CsSc$_{13}$Ti$_6$S$_{32}$ (P2/m, monoclinic); r2SCAN+rVV10; net magnetic moment: 0.00 μB per formula unit
VAu$_2$ (Immm, orthorhombic); LDA (remark: not the ground state); net magnetic moment: 1.67 μB per formula unit
NpHg$_2$Cd$_2$ (R$\bar{3}$m, rhombohedral); r²SCAN; net magnetic moment: 0.00 μB per formula unit
WCo6Ge (Fm-3m); r²SCAN; net magnetic moment: 0.00 μB per formula unit
HfSe$_2$Cl$_2$ (C2/m, monoclinic); r2SCAN+rVV10; net magnetic moment: 0.00 μB per formula unit
Cu5PdSe4 (P-4); r²SCAN; net magnetic moment: 0.00 μB per formula unit
ZrPdAs (P$\bar{6}$2m, hexagonal); r²SCAN; net magnetic moment: 0.28 μB per formula unit
Cs$_2$KNa$_4$SbTe$_2$ (I4/mmm, tetragonal); HSE06+D3; net magnetic moment: 0.00 μB per formula unit